Computed values

We ran DFT-r2SCAN on Ru₂GaSn (P4/mmm, no. 123) and found that its field gradient Vzz (Ru) is -0.75 ×10²¹ V/m², its field gradient's asymmetry (Ru) is 0.57, its quadrupole coupling size (Ru) is 8.33 MHz, its highest NQR line (Ru) is 2.37 MHz, its field gradient Vzz (Ga) is -0.83 ×10²¹ V/m² and its field gradient's asymmetry (Ga) is 0.00.
We ran DFT-r2SCAN on Ba₂Co₂Ge₂N (P-1, no. 2) and found that its field gradient Vzz (Ba) is 5.93 ×10²¹ V/m², its field gradient's asymmetry (Ba) is 0.85, its quadrupole coupling size (Ba) is 33.8 MHz, its highest NQR line (Ba) is 18.8 MHz, its field gradient Vzz (Co) is 5.45 ×10²¹ V/m² and its field gradient's asymmetry (Co) is 0.50.
When K₂Ce₂MgSe₆ (C2/m, no. 12) is calculated with r²SCAN+rVV10, the field gradient Vzz (K) is -1.46 ×10²¹ V/m², the field gradient's asymmetry (K) is 0.03, the quadrupole coupling size (K) is 2.14 MHz, the highest NQR line (K) is 1.07 MHz, the field gradient Vzz (Ce) is 5.85 ×10²¹ V/m² and the field gradient's asymmetry (Ce) is 0.04.
When LiYMg₂S₄ (P2/m, no. 10) is calculated with DFT-r2SCAN, the field gradient Vzz (Li) is 0.016 ×10²¹ V/m², the field gradient's asymmetry (Li) is 0.25, the quadrupole coupling size (Li) is 0.015 MHz, the highest NQR line (Li) is 0.008 MHz, the field gradient Vzz (Y) is -3.15 ×10²¹ V/m² and the field gradient's asymmetry (Y) is 0.10.
When LaAg₂SnSe₄ (P2/m, no. 10) is calculated with r²SCAN+rVV10, the field gradient Vzz (La) is 4.52 ×10²¹ V/m², the field gradient's asymmetry (La) is 0.23, the quadrupole coupling size (La) is 22.5 MHz, the highest NQR line (La) is 4.80 MHz, the field gradient Vzz (Sn) is -2.21 ×10²¹ V/m² and the field gradient's asymmetry (Sn) is 0.77.
We ran DFT-r2SCAN on Sc₃IrIn₂Al₃ (P-62m, no. 189) and found that its field gradient Vzz (Sc) is 1.38 ×10²¹ V/m², its field gradient's asymmetry (Sc) is 0.23, its quadrupole coupling size (Sc) is 7.32 MHz, its highest NQR line (Sc) is 1.56 MHz, its field gradient Vzz (In) is -8.19 ×10²¹ V/m² and its field gradient's asymmetry (In) is 0.00.
We ran DFT-r2SCAN on RuMo2Se4 (P-1) and found that its field gradient Vzz (Ru) is 3.96 ×10²¹ V/m², its field gradient's asymmetry (Ru) is 0.93, its quadrupole coupling size (Ru) is 44.0 MHz and its highest NQR line (Ru) is 11.8 MHz.
When C₆H₅Ag₂BrO₅S (P2₁/c, no. 14) is calculated with r²SCAN+rVV10, the field gradient Vzz (S) is -1.45 ×10²¹ V/m², the field gradient's asymmetry (S) is 0.83, the quadrupole coupling size (S) is 2.43 MHz, the highest NQR line (S) is 1.35 MHz, the field gradient Vzz (Br) is 70.0 ×10²¹ V/m² and the field gradient's asymmetry (Br) is 0.12.
We ran DFT-r2SCAN on La₂Ag₁₂Al₅ (R-3m, no. 166) and found that its field gradient Vzz (La) is 3.25 ×10²¹ V/m², its field gradient's asymmetry (La) is 0.00, its quadrupole coupling size (La) is 16.2 MHz and its highest NQR line (La) is 3.47 MHz.
We ran DFT-r2SCAN on CdGaBO₄ (I-4, no. 82) and found that its field gradient Vzz (B) is 0.041 ×10²¹ V/m², its field gradient's asymmetry (B) is 0.00, its quadrupole coupling size (B) is 0.040 MHz, its highest NQR line (B) is 0.020 MHz, its field gradient Vzz (O) is -7.68 ×10²¹ V/m² and its field gradient's asymmetry (O) is 0.90.
When C₈H₄N₄S₂ (P2₁/c, no. 14) is calculated with r²SCAN+rVV10, the field gradient Vzz (S) is -21.1 ×10²¹ V/m², the field gradient's asymmetry (S) is 0.87, the quadrupole coupling size (S) is 35.4 MHz and the highest NQR line (S) is 19.8 MHz.
We ran r²SCAN+rVV10 on Cu₂SnTe₃ (Imm2, no. 44) and found that its field gradient Vzz (Cu) is 1.78 ×10²¹ V/m², its field gradient's asymmetry (Cu) is 0.64, its quadrupole coupling size (Cu) is 9.48 MHz, its highest NQR line (Cu) is 5.05 MHz, its field gradient Vzz (Sn) is -7.81 ×10²¹ V/m² and its field gradient's asymmetry (Sn) is 0.75.
When SrHgAs₂O₇ (P-1, no. 2) is calculated with DFT-r2SCAN, the field gradient Vzz (Sr) is 6.90 ×10²¹ V/m², the field gradient's asymmetry (Sr) is 0.90, the quadrupole coupling size (Sr) is 50.9 MHz and the highest NQR line (Sr) is 7.89 MHz.
When MgHfRh₂Ga₂ (P-3m1, no. 164) is calculated with DFT-r2SCAN, the field gradient Vzz (Mg) is -0.60 ×10²¹ V/m², the field gradient's asymmetry (Mg) is 0.00, the quadrupole coupling size (Mg) is 2.87 MHz, the highest NQR line (Mg) is 0.862 MHz, the field gradient Vzz (Hf) is -7.04 ×10²¹ V/m² and the field gradient's asymmetry (Hf) is 0.00.
When Cu₂CdO₄ (I4₁/amd, no. 141) is calculated with DFT-r2SCAN, the field gradient Vzz (O) is -9.02 ×10²¹ V/m², the field gradient's asymmetry (O) is 0.03, the quadrupole coupling size (O) is 5.58 MHz and the highest NQR line (O) is 1.67 MHz.
We ran DFT-r2SCAN on Mg₂Pd₃Ga (Cmmm, no. 65) and found that its field gradient Vzz (Ga) is -0.55 ×10²¹ V/m², its field gradient's asymmetry (Ga) is 0.02, its quadrupole coupling size (Ga) is 2.27 MHz and its highest NQR line (Ga) is 1.13 MHz.
We ran r²SCAN+U on KMoO(PO4)Cl (P4/nmm) and found that its field gradient Vzz (K) is -0.35 ×10²¹ V/m², its field gradient's asymmetry (K) is 0.00, its quadrupole coupling size (K) is 0.513 MHz, its highest NQR line (K) is 0.257 MHz, its field gradient Vzz (Mo) is 8.56 ×10²¹ V/m² and its field gradient's asymmetry (Mo) is 0.00.
We ran DFT-r2SCAN on NbMnP (P-62m) and found that its field gradient Vzz (Nb) is -4.07 ×10²¹ V/m², its field gradient's asymmetry (Nb) is 0.91, its quadrupole coupling size (Nb) is 31.5 MHz, its highest NQR line (Nb) is 4.88 MHz, its field gradient Vzz (Mn) is -0.82 ×10²¹ V/m² and its field gradient's asymmetry (Mn) is 0.52.
When Y₂Fe₂Si₂B (C2/m, no. 12) is calculated with DFT-r2SCAN, the field gradient Vzz (Y) is 1.23 ×10²¹ V/m², the field gradient's asymmetry (Y) is 0.15, the field gradient Vzz (Fe) is 3.46 ×10²¹ V/m², the field gradient's asymmetry (Fe) is 0.76, the field gradient Vzz (Si) is 4.49 ×10²¹ V/m² and the field gradient's asymmetry (Si) is 0.78.
We ran DFT-r2SCAN on La₇Co₂Ag₂ (Imm2, no. 44) and found that its field gradient Vzz (Co) is 4.23 ×10²¹ V/m², its field gradient's asymmetry (Co) is 0.56, its quadrupole coupling size (Co) is 42.9 MHz and its highest NQR line (Co) is 8.90 MHz.
When Ca₃Mg₇Ag₂ (R-3m, no. 166) is calculated with DFT-r2SCAN, the field gradient Vzz (Ag) is -3.58 ×10²¹ V/m² and the field gradient's asymmetry (Ag) is 0.00.
We ran r²SCAN+rVV10 on Ca2PdSb (P21/m) and found that its field gradient Vzz (Pd) is 11.8 ×10²¹ V/m², its field gradient's asymmetry (Pd) is 0.92, its quadrupole coupling size (Pd) is 189 MHz, its highest NQR line (Pd) is 50.5 MHz, its field gradient Vzz (Sb) is -5.34 ×10²¹ V/m² and its field gradient's asymmetry (Sb) is 0.42.
We ran r²SCAN+rVV10 on C₁₈H₁₄N₄OS (P2₁, no. 4) and found that its field gradient Vzz (O) is -14.6 ×10²¹ V/m², its field gradient's asymmetry (O) is 0.20, its quadrupole coupling size (O) is 9.02 MHz, its highest NQR line (O) is 2.69 MHz, its field gradient Vzz (S) is -21.4 ×10²¹ V/m² and its field gradient's asymmetry (S) is 0.69.
We ran r²SCAN+U+rVV10 on Cu₂InCl₆ (C2/c, no. 15) and found that its field gradient Vzz (Cu) is 3.67 ×10²¹ V/m², its field gradient's asymmetry (Cu) is 0.13, its quadrupole coupling size (Cu) is 19.5 MHz, its highest NQR line (Cu) is 9.80 MHz, its field gradient Vzz (In) is 0.84 ×10²¹ V/m² and its field gradient's asymmetry (In) is 0.13.
We ran r²SCAN+rVV10 on CuSb₆O₈(SO₄)₂ (P-1, no. 2) and found that its field gradient Vzz (Cu) is -9.93 ×10²¹ V/m², its field gradient's asymmetry (Cu) is 0.31, its quadrupole coupling size (Cu) is 52.8 MHz, its highest NQR line (Cu) is 26.8 MHz, its field gradient Vzz (S) is -2.43 ×10²¹ V/m² and its field gradient's asymmetry (S) is 0.71.
When SrSc₂Ir₉ (R-3m, no. 166) is calculated with DFT-r2SCAN, the field gradient Vzz (Sr) is 6.57 ×10²¹ V/m², the field gradient's asymmetry (Sr) is 0.00, the quadrupole coupling size (Sr) is 48.4 MHz, the highest NQR line (Sr) is 8.07 MHz, the field gradient Vzz (Sc) is 1.44 ×10²¹ V/m² and the field gradient's asymmetry (Sc) is 0.00.
We ran r²SCAN+rVV10 on MnTa₃Te₈ (R3m, no. 160) and found that its field gradient Vzz (Mn) is 0.45 ×10²¹ V/m², its field gradient's asymmetry (Mn) is 0.66, its quadrupole coupling size (Mn) is 3.57 MHz and its highest NQR line (Mn) is 0.999 MHz.
We ran DFT-r2SCAN on TiTa₂B₂ (P4/mbm, no. 127) and found that its field gradient Vzz (Ti) is 1.72 ×10²¹ V/m², its field gradient's asymmetry (Ti) is 0.00, its quadrupole coupling size (Ti) is 10.2 MHz, its highest NQR line (Ti) is 2.20 MHz, its field gradient Vzz (Ta) is 8.21 ×10²¹ V/m² and its field gradient's asymmetry (Ta) is 0.66.
We ran DFT-r2SCAN on La₂Rh₃In (R-3m, no. 166) and found that its field gradient Vzz (La) is 6.30 ×10²¹ V/m², its field gradient's asymmetry (La) is 0.00, its quadrupole coupling size (La) is 31.4 MHz, its highest NQR line (La) is 6.73 MHz, its field gradient Vzz (Rh) is 12.4 ×10²¹ V/m² and its field gradient's asymmetry (Rh) is 0.57.
When MoIr₂Ge₃ (Pmc2₁, no. 26) is calculated with DFT-r2SCAN, the field gradient Vzz (Mo) is -2.49 ×10²¹ V/m², the quadrupole coupling size (Mo) is 1.33 MHz and the highest NQR line (Mo) is 0.398 MHz.
We ran DFT-r2SCAN on orthorhombic PtGe and found that its field gradient Vzz (Ge) is -7.51 ×10²¹ V/m², its field gradient's asymmetry (Ge) is 0.96, its quadrupole coupling size (Ge) is 35.6 MHz and its highest NQR line (Ge) is 5.47 MHz.
When TlAsS₂O₈ (R-3, no. 148) is calculated with DFT-r2SCAN, the field gradient Vzz (S) is -2.58 ×10²¹ V/m², the field gradient's asymmetry (S) is 0.00, the quadrupole coupling size (S) is 4.34 MHz and the highest NQR line (S) is 2.17 MHz.